DFT results

| compound | symmetry | method | result |
|---|---|---|---|
| NiAl2 | I4/mmm, tetragonal | r2SCAN meta-GGA | unscreened plasma energy of free electrons 6.49 eV; least unscreened plasma energy over polarisations 5.54 eV; lowest plasmon 16.72 eV; plasmonic quality −ε1/ε2 at 633 nm 0.13; sunlight absorbed by an opaque piece 39 %; daylight through a 10 nm film 37 % |
| Y4As2PSe | P2/m, monoclinic | r2SCAN meta-GGA | unscreened plasma energy of free electrons 3.92 eV; lowest plasmon 1.20 eV; width of clear window above plasmon 0.33 eV; sunlight absorbed by an opaque piece 63 %; daylight through a 10 nm film 52 %; width of hyperbolic range 0.00 eV |
| Sc2BiSe | R3m, rhombohedral | r2SCAN meta-GGA | unscreened plasma energy of free electrons 2.78 eV; least unscreened plasma energy over polarisations 1.77 eV; lowest plasmon 16.29 eV; interband onset 0.42 eV; sunlight absorbed by an opaque piece 54 %; daylight through a 10 nm film 30 % |
| VNi4Cu3 | I4/mmm, tetragonal | r2SCAN meta-GGA | unscreened plasma energy of free electrons 3.46 eV; lowest plasmon 11.39 eV; plasmonic quality −ε1/ε2 at 633 nm 0.53; sunlight absorbed by an opaque piece 31 %; daylight through a 10 nm film 14 %; width of hyperbolic range 0.00 eV |
| K3La2ThS6 | C2/m | r²SCAN+rVV10 | unscreened plasma energy of free electrons 1.82 eV; least unscreened plasma energy over polarisations 1.54 eV; lowest plasmon 0.83 eV; width of clear window above plasmon 0.13 eV; sunlight absorbed by an opaque piece 84 %; daylight through a 10 nm film 89 % |
| Ni3Zn2Ga | P4/mmm, tetragonal | r2SCAN meta-GGA | unscreened plasma energy of free electrons 6.05 eV; least unscreened plasma energy over polarisations 5.27 eV; lowest plasmon 15.21 eV; plasmonic quality −ε1/ε2 at 633 nm 0.58; sunlight absorbed by an opaque piece 38 %; daylight through a 10 nm film 39 % |
| Ti8Zn | I4/mmm, tetragonal | r2SCAN meta-GGA | unscreened plasma energy of free electrons 1.98 eV; least unscreened plasma energy over polarisations 1.88 eV; lowest plasmon 16.74 eV; plasmonic quality −ε1/ε2 at 633 nm 0.11; sunlight absorbed by an opaque piece 40 %; daylight through a 10 nm film 22 % |
| Mg3RhPd2 | P4/mmm, tetragonal | r2SCAN meta-GGA | unscreened plasma energy of free electrons 5.25 eV; least unscreened plasma energy over polarisations 5.16 eV; lowest plasmon 14.70 eV; plasmonic quality −ε1/ε2 at 633 nm 0.85; sunlight absorbed by an opaque piece 32 %; daylight through a 10 nm film 35 % |
| MgIn12Bi3 | P4/mmm | r2SCAN meta-GGA | unscreened plasma energy of free electrons 5.75 eV; least unscreened plasma energy over polarisations 5.56 eV; lowest plasmon 11.16 eV; plasmonic quality −ε1/ε2 at 633 nm 1.4; sunlight absorbed by an opaque piece 15 %; daylight through a 10 nm film 14 % |
| Pt5Ag2Zn | I4/mmm | r2SCAN meta-GGA | unscreened plasma energy of free electrons 4.21 eV; least unscreened plasma energy over polarisations 3.17 eV; lowest plasmon 23.96 eV; plasmonic quality −ε1/ε2 at 633 nm 0.50; sunlight absorbed by an opaque piece 31 %; daylight through a 10 nm film 17 % |
| CaRh6Ge3Sb | P-6m2 | r2SCAN meta-GGA | unscreened plasma energy of free electrons 3.19 eV; least unscreened plasma energy over polarisations 3.10 eV; lowest plasmon 19.44 eV; plasmonic quality −ε1/ε2 at 633 nm 0.05; sunlight absorbed by an opaque piece 45 %; daylight through a 10 nm film 25 % |
| Ca3Au4Ga4 | Immm | r2SCAN meta-GGA | unscreened plasma energy of free electrons 4.61 eV; least unscreened plasma energy over polarisations 4.37 eV; lowest plasmon 12.34 eV; plasmonic quality −ε1/ε2 at 633 nm 0.54; sunlight absorbed by an opaque piece 35 %; daylight through a 10 nm film 32 % |
| Ag4Zn5Ga2 | P2/m | r2SCAN meta-GGA | unscreened plasma energy of free electrons 6.17 eV; least unscreened plasma energy over polarisations 6.04 eV; lowest plasmon 11.55 eV; plasmonic quality −ε1/ε2 at 633 nm 0.92; sunlight absorbed by an opaque piece 22 %; daylight through a 10 nm film 16 % |
| SnIrTe4 | C2/m, monoclinic | r²SCAN+rVV10 | unscreened plasma energy of free electrons 3.10 eV; least unscreened plasma energy over polarisations 2.54 eV; lowest plasmon 17.80 eV; sunlight absorbed by an opaque piece 48 %; daylight through a 10 nm film 21 %; width of hyperbolic range 0.00 eV |
| Ba3Ge2Bi3 | C2/m, monoclinic | r²SCAN+rVV10 | unscreened plasma energy of free electrons 2.84 eV; least unscreened plasma energy over polarisations 2.56 eV; lowest plasmon 11.20 eV; sunlight absorbed by an opaque piece 52 %; daylight through a 10 nm film 35 %; width of hyperbolic range 0.00 eV |
| ZrTa2Ir9 | P4/mmm | r2SCAN meta-GGA | unscreened plasma energy of free electrons 5.12 eV; least unscreened plasma energy over polarisations 4.78 eV; lowest plasmon 14.17 eV; sunlight absorbed by an opaque piece 43 %; daylight through a 10 nm film 15 %; width of hyperbolic range 0.00 eV |
| LaSc2Ag2Sn2 | R-3m, rhombohedral | r2SCAN meta-GGA | unscreened plasma energy of free electrons 2.50 eV; least unscreened plasma energy over polarisations 2.37 eV; lowest plasmon 12.52 eV; sunlight absorbed by an opaque piece 53 %; daylight through a 10 nm film 24 %; width of hyperbolic range 0.00 eV |
| Ba4PtGa3 | Pmm2, orthorhombic | r2SCAN meta-GGA | unscreened plasma energy of free electrons 2.39 eV; least unscreened plasma energy over polarisations 1.53 eV; lowest plasmon 8.79 eV; plasmonic quality −ε1/ε2 at 633 nm 0.01; sunlight absorbed by an opaque piece 50 %; daylight through a 10 nm film 36 % |
| SrPdAl6 | P4/mmm, tetragonal | r2SCAN meta-GGA | unscreened plasma energy of free electrons 5.02 eV; least unscreened plasma energy over polarisations 3.97 eV; lowest plasmon 14.21 eV; sunlight absorbed by an opaque piece 40 %; daylight through a 10 nm film 20 %; width of hyperbolic range 0.00 eV |
| YRh3Si2 | Imma, orthorhombic | r2SCAN meta-GGA | unscreened plasma energy of free electrons 2.72 eV; least unscreened plasma energy over polarisations 1.89 eV; lowest plasmon 19.23 eV; sunlight absorbed by an opaque piece 46 %; daylight through a 10 nm film 24 %; width of hyperbolic range 0.00 eV |
| ScMg4Cu5 | P4/mmm, tetragonal | r2SCAN meta-GGA | unscreened plasma energy of free electrons 6.60 eV; least unscreened plasma energy over polarisations 6.17 eV; lowest plasmon 12.65 eV; plasmonic quality −ε1/ε2 at 633 nm 1.0; sunlight absorbed by an opaque piece 23 %; daylight through a 10 nm film 29 % |
| Mg5Au2Ge | Pbam, orthorhombic | r2SCAN meta-GGA | unscreened plasma energy of free electrons 4.98 eV; least unscreened plasma energy over polarisations 4.34 eV; lowest plasmon 11.25 eV; plasmonic quality −ε1/ε2 at 633 nm 0.64; sunlight absorbed by an opaque piece 29 %; daylight through a 10 nm film 21 % |
| In4GeS3 | Pmmn, orthorhombic | r²SCAN+rVV10 | unscreened plasma energy of free electrons 3.65 eV; least unscreened plasma energy over polarisations 2.48 eV; lowest plasmon 14.47 eV; sunlight absorbed by an opaque piece 61 %; daylight through a 10 nm film 42 %; width of hyperbolic range 0.06 eV |
| Pd4Ag4Au | I4/mmm, tetragonal | r2SCAN meta-GGA | unscreened plasma energy of free electrons 5.75 eV; plasmonic quality −ε1/ε2 at 633 nm 0.38; sunlight absorbed by an opaque piece 36 %; daylight through a 10 nm film 28 %; width of hyperbolic range 0.00 eV; mean interband ε2 from 800 to 2500 nm 24 |
| AgGa5Sn | P4/mmm, tetragonal | r2SCAN meta-GGA | unscreened plasma energy of free electrons 8.67 eV; least unscreened plasma energy over polarisations 8.55 eV; lowest plasmon 13.63 eV; plasmonic quality −ε1/ε2 at 633 nm 1.6; sunlight absorbed by an opaque piece 15 %; daylight through a 10 nm film 13 % |
| LaRuIn | Pnma, orthorhombic | r2SCAN meta-GGA | unscreened plasma energy of free electrons 2.92 eV; least unscreened plasma energy over polarisations 2.41 eV; lowest plasmon 12.87 eV; sunlight absorbed by an opaque piece 41 %; daylight through a 10 nm film 19 %; width of hyperbolic range 0.00 eV |
| TiCu7Al5 | Imm2, orthorhombic | r2SCAN meta-GGA | unscreened plasma energy of free electrons 4.25 eV; least unscreened plasma energy over polarisations 3.79 eV; lowest plasmon 15.98 eV; plasmonic quality −ε1/ε2 at 633 nm 0.20; sunlight absorbed by an opaque piece 37 %; daylight through a 10 nm film 22 % |
| Y2Pd2Pt4P | I4/mmm, tetragonal | r2SCAN meta-GGA | unscreened plasma energy of free electrons 4.48 eV; least unscreened plasma energy over polarisations 2.82 eV; lowest plasmon 11.42 eV; plasmonic quality −ε1/ε2 at 633 nm 0.01; sunlight absorbed by an opaque piece 42 %; daylight through a 10 nm film 29 % |
| Ca3ScZn4 | P4/mmm, tetragonal | r2SCAN meta-GGA | unscreened plasma energy of free electrons 4.60 eV; least unscreened plasma energy over polarisations 3.13 eV; lowest plasmon 11.99 eV; plasmonic quality −ε1/ε2 at 633 nm 0.35; sunlight absorbed by an opaque piece 36 %; daylight through a 10 nm film 39 % |
| La4AuAsS2 | P2/m, monoclinic | r²SCAN+rVV10 | unscreened plasma energy of free electrons 2.32 eV; least unscreened plasma energy over polarisations 2.02 eV; lowest plasmon 11.80 eV; sunlight absorbed by an opaque piece 58 %; daylight through a 10 nm film 66 %; width of hyperbolic range 0.00 eV |
| LaMg5P4 | P-3m1, trigonal | r2SCAN meta-GGA | unscreened plasma energy of free electrons 2.59 eV; least unscreened plasma energy over polarisations 0.26 eV; lowest plasmon 1.06 eV; interband onset 1.33 eV; width of clear window above plasmon 0.27 eV; sunlight absorbed by an opaque piece 70 % |
| UPuNiPt | F-43m, cubic | r2SCAN meta-GGA | unscreened plasma energy of free electrons 2.04 eV; lowest plasmon 14.15 eV; sunlight absorbed by an opaque piece 39 %; daylight through a 10 nm film 14 %; mean interband ε2 from 800 to 2500 nm 52 |